First-principles data

With r2SCAN+SOC, we obtain for electrons in Tb2SnS5 (Pbam) (remark: The undoped crystal's own electrons and holes change the coefficient by 10 μV/K or more up to 10¹⁸ per cm³ at 600 K and up to 10¹⁹ at 900 K, and the second set's often at heavier doping and lower temperature too. Those values hang on the gap, and on giving electrons and holes the same relaxation time. r2SCAN usually makes a gap too narrow. In the DFT code and without spin-orbit coupling, HSE06 gives these bands a gap of 0.93 eV) a Seebeck coefficient at 600 K and a carrier concentration of 1e+18 cm⁻³ of -365 μV/K, a Seebeck coefficient at 600 K and a carrier concentration of 1e+19 cm⁻³ of -240 μV/K and a Seebeck coefficient at 600 K and a carrier concentration of 1e+20 cm⁻³ of -110 μV/K.
With r2SCAN+SOC, we obtain for electrons in Ag2FO3P (C2/c) a Seebeck coefficient at 600 K and a carrier concentration of 1e+18 cm⁻³ of -488 μV/K, a Seebeck coefficient at 600 K and a carrier concentration of 1e+19 cm⁻³ of -293 μV/K and a Seebeck coefficient at 600 K and a carrier concentration of 1e+20 cm⁻³ of -118 μV/K.
With r2SCAN+SOC, we obtain for electrons in CuLa2S5Sb (Ima2) a Seebeck coefficient at 600 K and a carrier concentration of 1e+18 cm⁻³ of -672 μV/K, a Seebeck coefficient at 600 K and a carrier concentration of 1e+19 cm⁻³ of -474 μV/K, a Seebeck coefficient at 600 K and a carrier concentration of 1e+20 cm⁻³ of -277 μV/K and a Seebeck coefficient at 600 K and a carrier concentration of 1e+21 cm⁻³ of -88 μV/K.
Calculations on holes in LuAgSi (lutetium silver silicide) (P-62m) with r2SCAN+SOC (remark: The undoped crystal's own electrons and holes change the coefficient by 10 μV/K or more up to 10²¹ per cm³ at 300 K, up to 10²¹ at 600 K and up to 10²¹ at 900 K, and the second set's often at heavier doping and lower temperature too. Those values, of which some even have their sign reversed, hang on the overlap, and on giving electrons and holes the same relaxation time. r2SCAN can close a real gap. HSE06 gives these bands no gap) yield a Seebeck coefficient at 600 K and a carrier concentration of 1e+18 cm⁻³ of -11 μV/K, a Seebeck coefficient at 600 K and a carrier concentration of 1e+19 cm⁻³ of -11 μV/K, a Seebeck coefficient at 600 K and a carrier concentration of 1e+20 cm⁻³ of -8 μV/K and a Seebeck coefficient at 600 K and a carrier concentration of 1e+21 cm⁻³ of 36 μV/K.